{"formula": "NpAgKS3", "sg": "Cmcm, orthorhombic", "xc": "r2SCAN", "VBM-referenced center of mass of the occupied Np 5f partial DOS [eV]": -0.80, "number of electrons in occupied 3p states per S atom": 4.7, "VBM-referenced center of mass of the occupied S 3p partial DOS [eV]": -2.30}
{"formula": "CoPtSr2Si2", "sg": "P-4m2, tetragonal", "xc": "HSE12s", "computed VBM–CBM gap [eV]": 0.00}
{"formula": "La2Au6Sn", "sg": "P-3m1", "xc": "r2SCAN", "lanthanum electric field gradient (Vzz) [×10²¹ V/m²]": -6.34, "La-site field-gradient asymmetry parameter": 0.00, "magnitude of e²qQ/h at the La site [MHz]": 31.6, "frequency of the uppermost La NQR line [MHz]": 6.77, "tin electric field gradient (Vzz) [×10²¹ V/m²]": 9.17, "Sn-site field-gradient asymmetry parameter": 0.00}
{"formula": "luzonite-type Ga3InAs4", "xc": "r²SCAN+rVV10 and r²SCAN", "ν of the strongest IR band [cm-1]": 255, "highest infrared intensity among the vibrational modes [km/mol]": 1425, "total IR intensity [km/mol]": 1583, "maximum polar-mode LO frequency ωLO [cm-1]": 276}
{"formula": "caesium arsenide", "sg": "P6_3cm, hexagonal", "xc": "r²SCAN+rVV10", "Pugh ratio (K/G)": 2.03, "longitudinal sound velocity [km s⁻¹]": 2.08, "vt [km s⁻¹]": 1.13, "vm [km s⁻¹]": 1.26, "ΘD [K]": 105, "κph,min [W/(m·K)]": 0.19}
{"formula": "ZnSbF7", "sg": "Imma, orthorhombic", "case": "121Sb Mössbauer spectrum", "xc": "r2SCAN", "isomer shift (IS) at the Sb site relative to InSb [mm/s]": 9.81, "quadrupolar coupling constant at the Sb nucleus [mm/s]": 5.68, "antimony electric field gradient (Vzz) [×10²¹ V/m²]": -13.0, "Sb-site field-gradient asymmetry parameter": 0.20}
{"formula": "double perovskite strontium aluminum tantalate", "sg": "Fm-3m, cubic", "case": "free holes", "xc": "r²SCAN + spin-orbit coupling", "peak relaxation-time-normalized power factor at room temperature [×10¹⁰ W/(m K² s)]": 32, "peak relaxation-time-normalized power factor at 600 K [×10¹⁰ W/(m K² s)]": 67, "peak relaxation-time-normalized power factor at 900 K [×10¹⁰ W/(m K² s)]": 89}
{"formula": "beta1-AlCu3", "xc": "r2SCAN", "a [Å]": 5.782, "theoretical density [g/cm³]": 7.477, "mean nearest-neighbor separation [Å]": 2.504, "shortest bond length from Cu to its first coordination sphere [Å]": 2.504, "maximum first-shell bond length around copper [Å]": 2.504, "measured": "a = 5.832 Å (Fe3Al type (D0_3))"}
{"formula": "zirconium nitride bromide", "sg": "Pmmn, orthorhombic", "case": "at 300 K", "xc": "r²SCAN+rVV10", "frequency at which the normalised accumulated lattice thermal conductivity for 100 nm crystallites reaches 50% [cm-1]": 118, "frequency at which the normalised accumulated lattice thermal conductivity for 100 nm crystallites reaches 90% [cm-1]": 511}
{"formula": "Ti2AlO4N", "sg": "Cmcm, orthorhombic", "xc": "r2SCAN", "net spin moment [μ_B/atom]": 0.00}
{"formula": "ordered Sr0.5Ca1.5SnO4", "sg": "Pm, monoclinic", "xc": "r2SCAN", "E_f [eV atom⁻¹]": -2.69}
{"formula": "Zr2Sc3Sb3", "sg": "P6_3/mcm, hexagonal", "xc": "r2SCAN", "theoretical density [g/cm³]": 6.19, "E_compound − E_competing phases [meV atom⁻¹]": -4, "E_coh per atom [eV atom⁻¹]": 4.80, "electronic DOS g(EF) [per eV per atom]": 0.52}
{"formula": "Sc2RuGa8", "sg": "P4/mmm", "xc": "r2SCAN", "G [GPa]": 51.8, "Young's modulus [GPa]": 131, "negative ratio of transverse to axial strain": 0.27, "theoretical density [g/cm³]": 6.70, "bulk modulus (K) [GPa]": 94.4, "universal anisotropy factor AU": 0.19}
{"formula": "BiSr4As2", "sg": "I-42d, tetragonal", "xc": "r²SCAN+rVV10", "optical dielectric constant (real part, 633 nm)": 6.4, "imaginary relative permittivity (2nk) at 633 nm": 0.24}
{"formula": "MnNiTeS", "sg": "R3m, rhombohedral", "xc": "r²SCAN+rVV10", "resistivity–mean free path product along the worst axis [×10⁻¹⁶ Ω m²]": 522}
{"formula": "Sn3Pt4ScLa2", "sg": "P-4m2, tetragonal", "xc": "r2SCAN", "E_f [eV atom⁻¹]": -1.05}
{"formula": "ordered ZnGe0.5Si0.5N2", "sg": "I-4, tetragonal", "case": "vacancy on the germanium sublattice (V_Ge)", "xc": "r²SCAN with HSE06 band edges", "remark": "further charges may be stable", "transition level (+4/+3) above Ev [eV]": 0.69, "transition level (+4/+3) below Ec [eV]": 3.32, "triple donor level (+3/+2) above Ev [eV]": 1.00, "triple donor level (+3/+2) below Ec [eV]": 3.01}
{"formula": "Y2PoO2", "sg": "I4/mmm", "xc": "HSE06", "computed VBM–CBM gap [eV]": 1.22}
{"formula": "Mg2Te3O8", "sg": "C2/c", "xc": "diffusion Monte Carlo on cohesion (with LDA's fixed nodes, against r²SCAN)", "DMC correction to E_coh [eV atom⁻¹]": -0.26}
{"formula": "Ir2Mg2Ba", "sg": "I4/mmm, tetragonal", "xc": "r2SCAN", "unscreened Drude plasma frequency ħω_p [eV]": 1.73, "lowest principal unscreened plasma frequency [eV]": 1.15, "lowest plasmon excitation energy [eV]": 10.47, "solar absorptance αs (opaque) [%]": 46, "visible transmittance T_vis at a film thickness of 10 nm [%]": 19, "hyperbolic bandwidth [eV]": 0.00}
{"formula": "PdNb2S6", "sg": "C2/m, monoclinic", "case": "electrons in the conduction band", "xc": "HSE06 + spin-orbit coupling", "S (300 K, doping 1e+18 cm⁻³) [μV K⁻¹]": -26, "S (300 K, doping 1e+19 cm⁻³) [μV K⁻¹]": -52, "S (300 K, doping 1e+20 cm⁻³) [μV K⁻¹]": -152, "S (300 K, doping 1e+21 cm⁻³) [μV K⁻¹]": -29}
{"formula": "Ca3C3Te", "sg": "P-6m2, hexagonal", "xc": "r²SCAN shifted to the HSE06 gap", "no(589 nm)": 2.44, "refractive index along the c axis at 589 nm": 3.38}
{"formula": "La3SbO3", "sg": "C2/m, monoclinic", "xc": "r2SCAN", "computed minimum vertical gap between the valence and conduction bands [eV]": 1.11, "computed electronic band gap Eg with SOC included [eV]": 0.97}
{"formula": "InGa2AlP4", "sg": "Cm", "xc": "PBEsol", "lowest optical phonon frequency at Γ (imaginary shown as negative) [cm-1]": 64.69, "average electronic part of the relative permittivity": 10.16, "long-wavelength refractive index n∞ averaged over polarisation directions": 3.187}
{"formula": "τ-manganese aluminum", "xc": "r2SCAN", "frequency-pressure slope of the highest phonon mode [cm-1/GPa]": 7.1, "Grüneisen constant of the highest-frequency vibration": 2.09, "minimum of −∂ln ωi/∂ln V over modes with ωi ≥ 50 cm-1": 1.6, "B0 [GPa]": 95}
{"formula": "Cd2K2SeS2", "sg": "C2/m, monoclinic", "xc": "r²SCAN+rVV10", "mh* along b [m0]": 0.41, "valence-band hole effective mass at an angle of 11° to a [m0]": 7.6, "hole effective mass at 11° from the normal to the ab plane [m0]": 26}
{"formula": "TiNpCaO6", "sg": "P-31c, trigonal", "xc": "r2SCAN", "separation of the two highest valence bands in the VBM spin channel [eV]": 0.00, "splitting between the highest spin-up and highest spin-down valence states [eV]": 0.70}
{"formula": "In2LaNaBr6", "sg": "R3, rhombohedral", "xc": "r²SCAN + spin-orbit coupling", "r²SCAN energy gap with spin-orbit interaction [eV]": 3.34}
{"formula": "ternary skutterudite Ge3Ir2S3", "sg": "R-3, rhombohedral", "xc": "r²SCAN shifted to the HSE06 gap", "no(589 nm)": 3.81, "refractive index along the c axis at 589 nm": 3.83}
{"formula": "PbNiCr2O8", "sg": "P-3m1", "xc": "r²SCAN+U", "effective mass of holes in the a–b plane [m0]": 3.6, "mh* along c [m0]": 28}
{"formula": "SnHgAg2I6", "sg": "P1, triclinic", "xc": "r²SCAN+rVV10", "Bader volume averaged over Ag sites [Å3]": 22.5, "Bader volume averaged over Hg sites [Å3]": 26.8, "Bader volume averaged over Sn sites [Å3]": 25.8, "Bader volume averaged over I sites [Å3]": 44.7}
{"formula": "ordered Ti3ZnAl0.5In1.5", "sg": "I4mm, tetragonal", "xc": "SevenNet-l3i5 (machine-learned potential)", "E_f [eV atom⁻¹]": -0.23}